Ti<sub>2</sub>HgCl<sub>4</sub> (space group #12) (under 1 GPa) was studied in r2SCAN+D3(BJ), where its lowest zone-centre optic mode frequency (negative when imaginary) equals 14.97 1/cm.
Within r2SCAN+rVV10, SnTe (space group #166) (at the lattice parameters of PtTe) is found to have a lowest zone-centre optic mode frequency (negative when imaginary) of 128.7 1/cm.
Hf<sub>3</sub>TaC<sub>4</sub> (space group #139) was studied in PBEsol, where its lowest zone-centre optic mode frequency (negative when imaginary) equals 154.9 1/cm, its phonon-limited in-plane resistivity ρ<sub>ab</sub> at 300 K equals 14.51 μΩ-cm, its ρ<sub>ph</sub>(300 K) along c equals 12.88 μΩ-cm, its electron-phonon interaction constant lambda equals 0.371 and its electron mean free path (EMFP) at 300 K equals 10.49 nm.
CaBiO<sub>2</sub>I (space group #107) was studied in PBEsol, where its lowest zone-centre optic mode frequency (negative when imaginary) equals 50.81 1/cm.
Within PET-OMat-S (machine-learned potential), ordered HgS<sub>0.25</sub>Te<sub>0.75</sub> (space group #156) is found to have a lowest zone-centre optic mode frequency (negative when imaginary) of 17.58 1/cm.
TaPt<sub>2</sub>S<sub>3</sub>Se<sub>3</sub> (space group #156) (uniaxial ε_[1-100] = -2.4%, ε<sub>⊥</sub> = 0) was studied in r2SCAN+D3(BJ), where its lowest zone-centre optic mode frequency (negative when imaginary) equals 22.24 1/cm.
Fe3Cu4Ga (space group P4/mmm) (on the lattice of Fe3Co4Ga) was studied in r2SCAN, where its lowest zone-centre optic mode frequency (negative when imaginary) equals -40.11 1/cm.
TiNi2 (space group Cmcm) (+2% uniaxial strain along [010], other dimensions held) was studied in HSE06, where its lowest zone-centre optic mode frequency (negative when imaginary) equals 78.33 1/cm.
ordered W<sub>0.5</sub>Mo<sub>1.5</sub>Ta (space group #35) was studied in PBEsol, where its lowest zone-centre optic mode frequency (negative when imaginary) equals 67.11 1/cm, its electron-phonon interaction constant lambda equals 0.288 and its electron mean free path (EMFP) at 300 K equals 14.16 nm.
CaZn<sub>3</sub>O<sub>4</sub> (space group #115) was studied in PBEsol, where its lowest zone-centre optic mode frequency (negative when imaginary) equals 80.32 1/cm.
Ga<sub>4</sub>PAs<sub>2</sub>Sb (space group #82) (ε_[110] = -3%, uniaxial) was studied in SevenNet-0 (machine-learned potential), where its lowest zone-centre optic mode frequency (negative when imaginary) equals 72.28 1/cm.
Within LDA, Ba<sub>2</sub>P (space group #225) is found to have a lowest zone-centre optic mode frequency (negative when imaginary) of 76.62 1/cm.
Ti<sub>2</sub>RuSi<sub>2</sub> (space group #127) was studied in PBEsol, where its lowest zone-centre optic mode frequency (negative when imaginary) equals 63.83 1/cm.
Within r2SCAN, HfFeNiSi<sub>2</sub> (space group #119) is found to have a lowest zone-centre optic mode frequency (negative when imaginary) of 137.4 1/cm.
Pb<sub>5</sub>SnS<sub>4</sub>Se<sub>2</sub> (space group #164) was studied in PBEsol, where its lowest zone-centre optic mode frequency (negative when imaginary) equals 24.32 1/cm.
NaScOsH<sub>6</sub> (space group #216) (under 8 GPa) was studied in PBEsol, where its lowest zone-centre optic mode frequency (negative when imaginary) equals 213.1 1/cm.